DFT results

We ran HSE06 on ZrGaCd2 [I4/mmm] (at the lattice parameters of ZrGaTl2) and found that its electronic density of states near the Fermi level (within about 0.2 eV) is 0.687 states/eV per atom and its average electron speed at the Fermi level is 5.143 10⁵ m/s.
When TiPdAu2 [Pmmn] is calculated with PBEsol, the electronic density of states near the Fermi level (within about 0.2 eV) is 0.625 states/eV per atom.
When the (001) surface of Ti5Co6Zn [Immm] (6.2 Å film) is calculated with r²SCAN (remark: doubtful), the electronic density of states near the Fermi level (within about 0.2 eV) is 0.846 states/eV per atom, the spin polarisation in the vicinity of the Fermi level is -16.74 % and the largest atomic spin magnetic moment is 1.226 μ_B.
We ran rMS-RPBEl on the (010) surface of CaRh2B2 [Fddd] (9.2 Å film) and found that its electronic density of states near the Fermi level (within about 0.2 eV) is 0.371 states/eV per atom.
When nickel disilicide [C2/m] is calculated with MS-B86bl, the electronic density of states near the Fermi level (within about 0.2 eV) is 0.291 states/eV per atom.
We ran r2SCAN+rVV10 on MnCo2Sn [Fm-3m] (+1.12% shear strain between [110] and [001]) and found that its electronic density of states near the Fermi level (within about 0.2 eV) is 0.410 states/eV per atom, its average electron speed at the Fermi level is 5.017 10⁵ m/s, its spin polarisation in the vicinity of the Fermi level is 24.67 %, its largest atomic spin magnetic moment is 3.437 μ_B, its strain energy is 0.633 meV per atom and its τ is 1.417 GPa. Measurements on unstrained MnCo2Sn (L2_1, Fm-3m) find an ordered moment of 3.6 μB (for Mn).
We ran r²SCAN on the (11-20) surface of SrPtAl2 [R-3m] (8.6 Å film) (remark: doubtful) and found that its electronic density of states near the Fermi level (within about 0.2 eV) is 0.578 states/eV per atom.
We ran HSE06 on a film with its surfaces parallel to the (001) planes of Ta2W (~10 Å thick, outermost Ta replaced by V) and found that its electronic density of states near the Fermi level (within about 0.2 eV) is 0.931 states/eV per atom, its spin polarisation in the vicinity of the Fermi level is 15.51 % and its largest atomic spin magnetic moment is 1.954 μ_B.
When chromium(II) sulfide [P6_3/mmc] (at the lattice parameters of CrSe) is calculated with MS0, the electronic density of states near the Fermi level (within about 0.2 eV) is 0.456 states/eV per atom, the spin polarisation in the vicinity of the Fermi level is 100 % and the largest atomic spin magnetic moment is 3.860 μ_B. In experiments on unstrained CrS (C2/c), the ordered moment is 3.4 μB (for Cr, 77 K).
We ran rMS-RPBEl on NbAu3 [P63/mmc] and found that its electronic density of states near the Fermi level (within about 0.2 eV) is 0.917 states/eV per atom.
We ran PBEsol on Y2Mn2Ga2B [C2/m] and found that its electronic density of states near the Fermi level (within about 0.2 eV) is 0.602 states/eV per atom.
When Hf3PO [Cmcm] (at the lattice parameters of Hf3PN) is calculated with optB88-vdW, the electronic density of states near the Fermi level (within about 0.2 eV) is 0.534 states/eV per atom.